L12 MgAg3
functional: DFT-PBE
magnetic moment: 0.00 μ_B/atom

K2Ba2W3O12 [P1]
functional: DFT-PBEsol
magnetic moment: 0.00 μ_B/atom

CaRhGe [No. 129]
functional: DFT-r2SCAN
magnetic moment: 0.00 μ_B/atom

MgGa [No. 88]
functional: DFT-PBE
magnetic moment: 0.00 μ_B/atom

WMoTe3Se [No. 6]
functional: DFT-HSE06
magnetic moment: 0.00 μ_B/atom

EuRhGa2 [Cmcm]
functional: DFT-r2SCAN
remark: the magnetic order is undecided
magnetic moment: 1.73 μ_B/atom

Cd2AuNbF6 [No. 162]
functional: vdW-DF3-opt2
magnetic moment: 0.00 μ_B/atom

TlCoF3 [Pm-3m]
functional: r2SCAN+U
magnetic moment: 0.00 μ_B/atom

LiPt4Ga3 [No. 123]
functional: DFT-PBE
magnetic moment: 0.00 μ_B/atom

ZrVI6 [R3]
functional: r2SCAN+rVV10
magnetic moment: 0.38 μ_B/atom

Sr3GeO5 [No. 186]
functional: DFT-r2SCAN
magnetic moment: 0.00 μ_B/atom

Rb2KFeF6 [No. 225]
functional: DFT-r2SCAN
magnetic moment: 0.00 μ_B/atom

LaAu2 [No. 139]
functional: r2SCAN+rVV10
magnetic moment: 0.00 μ_B/atom

Li2VTe2O9 [No. 2]
functional: r2SCAN+U
remark: the magnetic order is undecided
magnetic moment: 0.07 μ_B/atom

Cs2BrCl5 [No. 166]
functional: r2SCAN+rVV10
magnetic moment: 0.00 μ_B/atom

RbInTe3 [No. 14]
functional: r2SCAN+rVV10
magnetic moment: 0.00 μ_B/atom